Calculated properties

rVV10 gives monoclinic C6H8N2O2Se (P21/c) a mean distance from the Se site to its 4 nearest neighbours of 1.773 Å.